Ga2Cu2IrNiTi2 (P-4m2, tetragonal) / r²SCAN / unit cell volume (8 atoms) 107.1 Å³ / volume per atom 13.39 Å³
Cr2Nb4Si5 (Ibam, orthorhombic) / PBEsol / cell volume V (Z = 4) 617.3 Å³
PtZnLa2O6 (C2/m, monoclinic) / r²SCAN / volume of the conventional unit cell 251.2 Å³ / number of formula units Z 2
Li2MgSiSe3S (Cm, monoclinic) / PBEsol / volume of the conventional unit cell (Z = 2) 355.1 Å³
BeY2C2 (I4/mmm, tetragonal) / r²SCAN+rVV10 / unit cell volume 153.2 Å³ / number of formula units Z 2
Heusler AlPd2Zr (Fm-3m, cubic) / HSE12 / unit cell volume (Z = 4) 263.8 Å³ / volume per atom 16.49 Å³
C24H34O6 (C2, monoclinic) / r²SCAN+rVV10 / unit-cell volume (128 atoms) 1093 Å³ / volume per atom 8.540 Å³
Zr2Hf4N5 (C2/m, monoclinic) / r²SCAN / unit-cell volume (22 atoms) 281.6 Å³
Nb3TiCN2 (Imm2) / r²SCAN / conventional cell volume 166.6 Å³ / number of atoms in the cell 14
Fe5B2 (Cmmm, orthorhombic) / r²SCAN / volume of the conventional unit cell 136.1 Å³ / number of formula units Z 2 / volume per atom 9.720 Å³
NiCu2O3 (C2/c, monoclinic) / r²SCAN / unit-cell volume 230.6 Å³ / number of formula units Z 4
rubidium monouranate (Rb2UO4) (I4/mmm, tetragonal) / SevenNet-0 (machine-learned potential) / unit cell volume (14 atoms) 273.1 Å³ / volume per atom 19.51 Å³